Calculated properties

Calculations on LaZnAsSe (R-3m, rhombohedral) (at 300 K) with r2SCAN+rVV10 yield a frequency at which the normalised accumulated lattice thermal conductivity for 100 nm crystallites reaches 50% of 47 cm⁻¹ and a frequency at which the normalised accumulated lattice thermal conductivity for 100 nm crystallites reaches 90% of 90 cm⁻¹. Calculations on AgZn3(CO3)4 (C2, monoclinic) (at 300 K) with DFT-r2SCAN yield a frequency at which the normalised accumulated lattice thermal conductivity for 100 nm crystallites reaches 50% of 60 cm⁻¹ and a frequency at which the normalised accumulated lattice thermal conductivity for 100 nm crystallites reaches 90% of 182 cm⁻¹. With DFT-r2SCAN, we obtain for ZnGaPS (R3m, rhombohedral) (at 600 K) a frequency at which the normalised accumulated lattice thermal conductivity for 100 nm crystallites reaches 50% of 75 cm⁻¹ and a frequency at which the normalised accumulated lattice thermal conductivity for 100 nm crystallites reaches 90% of 138 cm⁻¹. Calculations on Ca2MnGeO6 (P21/c) (at 300 K) with r2SCAN+U yield a frequency at which the normalised accumulated lattice thermal conductivity for 100 nm crystallites reaches 50% of 113 cm⁻¹ and a frequency at which the normalised accumulated lattice thermal conductivity for 100 nm crystallites reaches 90% of 296 cm⁻¹. With DFT-r2SCAN, we obtain for Sm3CuSiS7 (P6_3, hexagonal) (at 300 K) a frequency at which the normalised accumulated lattice thermal conductivity for 100 nm crystallites reaches 50% of 46 cm⁻¹ and a frequency at which the normalised accumulated lattice thermal conductivity for 100 nm crystallites reaches 90% of 123 cm⁻¹. Calculations on HoScS3 (Pnma) (at 300 K) with DFT-r2SCAN yield a frequency at which the normalised accumulated lattice thermal conductivity for 100 nm crystallites reaches 50% of 61 cm⁻¹ and a frequency at which the normalised accumulated lattice thermal conductivity for 100 nm crystallites reaches 90% of 259 cm⁻¹. With DFT-r2SCAN, we obtain for FeTeS (Pmn2_1, orthorhombic) (at 600 K) a frequency at which the normalised accumulated lattice thermal conductivity for 100 nm crystallites reaches 50% of 95 cm⁻¹ and a frequency at which the normalised accumulated lattice thermal conductivity for 100 nm crystallites reaches 90% of 179 cm⁻¹. With DFT-r2SCAN, we obtain for Ca3SeO6 (R-3, rhombohedral) (at 300 K) a frequency at which the normalised accumulated lattice thermal conductivity for 100 nm crystallites reaches 50% of 92 cm⁻¹ and a frequency at which the normalised accumulated lattice thermal conductivity for 100 nm crystallites reaches 90% of 186 cm⁻¹. Calculations on α-NaAlH4 (at 300 K) with DFT-r2SCAN yield a frequency at which the normalised accumulated lattice thermal conductivity for 100 nm crystallites reaches 50% of 100 cm⁻¹ and a frequency at which the normalised accumulated lattice thermal conductivity for 100 nm crystallites reaches 90% of 432 cm⁻¹. Calculations on CuSb3(PO4)6 (R3) (at 300 K) with DFT-r2SCAN yield a frequency at which the normalised accumulated lattice thermal conductivity for 100 nm crystallites reaches 50% of 65 cm⁻¹ and a frequency at which the normalised accumulated lattice thermal conductivity for 100 nm crystallites reaches 90% of 237 cm⁻¹. With r2SCAN+U, we obtain for Ca3Ni3PdO8 (R-3m, rhombohedral) (at 600 K) a frequency at which the normalised accumulated lattice thermal conductivity for 100 nm crystallites reaches 50% of 97 cm⁻¹ and a frequency at which the normalised accumulated lattice thermal conductivity for 100 nm crystallites reaches 90% of 233 cm⁻¹. Calculations on PbGe(PO4)2 (C2/c, monoclinic) (at 600 K) with DFT-r2SCAN yield a frequency at which the normalised accumulated lattice thermal conductivity for 100 nm crystallites reaches 50% of 166 cm⁻¹ and a frequency at which the normalised accumulated lattice thermal conductivity for 100 nm crystallites reaches 90% of 637 cm⁻¹. Calculations on NaTiF4 (Pbcn, orthorhombic) (at 300 K) with r2SCAN+U yield a frequency at which the normalised accumulated lattice thermal conductivity for 100 nm crystallites reaches 50% of 70 cm⁻¹ and a frequency at which the normalised accumulated lattice thermal conductivity for 100 nm crystallites reaches 90% of 368 cm⁻¹. With DFT-r2SCAN, we obtain for BaPr2CoS5 (I4/mcm, tetragonal) (at 600 K) a frequency at which the normalised accumulated lattice thermal conductivity for 100 nm crystallites reaches 50% of 46 cm⁻¹ and a frequency at which the normalised accumulated lattice thermal conductivity for 100 nm crystallites reaches 90% of 152 cm⁻¹. With r2SCAN+rVV10, we obtain for Sc2CF2 (R-3m) (at 300 K) a frequency at which the normalised accumulated lattice thermal conductivity for 100 nm crystallites reaches 50% of 147 cm⁻¹ and a frequency at which the normalised accumulated lattice thermal conductivity for 100 nm crystallites reaches 90% of 270 cm⁻¹. With r2SCAN+U, we obtain for CaCrP2O7 (P-1, triclinic) (at 300 K) a frequency at which the normalised accumulated lattice thermal conductivity for 100 nm crystallites reaches 50% of 91 cm⁻¹ and a frequency at which the normalised accumulated lattice thermal conductivity for 100 nm crystallites reaches 90% of 281 cm⁻¹. With DFT-r2SCAN, we obtain for WGe2 (Pnma, orthorhombic) (at 600 K) a frequency at which the normalised accumulated lattice thermal conductivity for 100 nm crystallites reaches 50% of 104 cm⁻¹ and a frequency at which the normalised accumulated lattice thermal conductivity for 100 nm crystallites reaches 90% of 183 cm⁻¹. With DFT-r2SCAN, we obtain for M'-HoTaO4 (at 300 K) a frequency at which the normalised accumulated lattice thermal conductivity for 100 nm crystallites reaches 50% of 85 cm⁻¹ and a frequency at which the normalised accumulated lattice thermal conductivity for 100 nm crystallites reaches 90% of 365 cm⁻¹. With DFT-r2SCAN, we obtain for SrZr(PO4)2 (P-1) (at 300 K) a frequency at which the normalised accumulated lattice thermal conductivity for 100 nm crystallites reaches 50% of 64 cm⁻¹ and a frequency at which the normalised accumulated lattice thermal conductivity for 100 nm crystallites reaches 90% of 314 cm⁻¹. With r2SCAN+rVV10, we obtain for Ba2YAlS5 (Cmc2_1, orthorhombic) (at 600 K) a frequency at which the normalised accumulated lattice thermal conductivity for 100 nm crystallites reaches 50% of 55 cm⁻¹ and a frequency at which the normalised accumulated lattice thermal conductivity for 100 nm crystallites reaches 90% of 176 cm⁻¹. With r2SCAN+rVV10, we obtain for CoInTiS3 (P2_1/m, monoclinic) (at 300 K) a frequency at which the normalised accumulated lattice thermal conductivity for 100 nm crystallites reaches 50% of 90 cm⁻¹ and a frequency at which the normalised accumulated lattice thermal conductivity for 100 nm crystallites reaches 90% of 248 cm⁻¹. Calculations on Li6Sr3Ta2O11 (Pmma, orthorhombic) (at 300 K) with DFT-r2SCAN yield a frequency at which the normalised accumulated lattice thermal conductivity for 100 nm crystallites reaches 50% of 61 cm⁻¹ and a frequency at which the normalised accumulated lattice thermal conductivity for 100 nm crystallites reaches 90% of 201 cm⁻¹. Calculations on AgInGeSe4 (I-4) (at 600 K) with r2SCAN+rVV10 yield a frequency at which the normalised accumulated lattice thermal conductivity for 100 nm crystallites reaches 50% of 26 cm⁻¹ and a frequency at which the normalised accumulated lattice thermal conductivity for 100 nm crystallites reaches 90% of 64 cm⁻¹. Calculations on ScHBrCl (P6_3mc, hexagonal) (at 600 K) with r2SCAN+rVV10 yield a frequency at which the normalised accumulated lattice thermal conductivity for 100 nm crystallites reaches 50% of 78 cm⁻¹ and a frequency at which the normalised accumulated lattice thermal conductivity for 100 nm crystallites reaches 90% of 163 cm⁻¹.